formula, symmetry, case, theory, remark, result
NaLi2BiCl6, R3, on the lattice of NaLi2BiBr6, DD-RSH-CAM, -, calculated band gap 6.72 eV
orthorhombic Co5Ga6, "Immm, no. 71", -, r²SCAN, -, states at the Fermi level per eV per atom of its element (Co 3d) 0.63; states at the Fermi level per eV per atom of its element (Ga 4s) 0.014; states at the Fermi level per eV per atom of its element (Ga 4p) 0.16
orthorhombic ordered Mg0.75Cd0.25S, "Pmn21, no. 31", (210)-oriented surface, r²SCAN, -, surface energy 0.58 J/m2
orthorhombic Cu3STe2, "Cmcm, no. 63", -, Boltzmann equation in r²SCAN, "without scattering by electrons; metallic, and in good metals electrons carry most of the heat; the lattice part leaves out scattering by electrons, so may be too high", ratio of the best direction's lattice thermal conductivity to the worst's at 300 K by the Boltzmann equation in r2SCAN 2.02; lattice thermal conductivity in its worst direction at 300 K by the Boltzmann equation in r2SCAN 1.42 W/(m K); mean lattice thermal conductivity at 300 K by the Boltzmann equation in r2SCAN 2.39 W/(m K)